Simulation summary

Task: estimate the r2SCANh result for LiMg5Nb5O17(SO4) in P1.
Answer: formation enthalpy -2.7 eV atom⁻¹

Q: What does r2SCAN meta-GGA give for Sc$_4$Co$_3$Ir in Pmmm?
A: The formation enthalpy is -0.5 eV atom⁻¹.

Q: What does r2SCAN meta-GGA give for RbHg$_2$O$_2$ in P$\bar{1}$?
A: The formation enthalpy is -0.7 eV atom⁻¹.

Task: estimate the HSE06 hybrid DFT result for Na$_8$ZnMn$_2$O$_3$F$_8$ in P3m1.
Answer: formation enthalpy -2.5 eV atom⁻¹

Task: estimate the r2SCAN+rVV10 result for CrRuBr$_6$ in C2/m.
Answer: formation enthalpy -0.8 eV atom⁻¹

Measurements on Al2O3 (corundum, R-3c) find a formation enthalpy of -1675.7 kJ/mol, or -3.4735 eV/atom (single crystal, 298.15 K, combustion calorimetry).
Q: What does BLYP give for Al2O3 in P21/c (remark: doubtful: it includes the strain energy of another functional's geometry)?
A: The formation enthalpy is -3.1 eV atom⁻¹.

Task: estimate the r2SCAN+U result for spinel HgCr$_2$O$_4$.
Answer: formation enthalpy -1.8 eV atom⁻¹

Task: estimate the HSE06 hybrid DFT result for CsMgBeBr$_5$ in P1.
Answer: formation enthalpy -1.6 eV atom⁻¹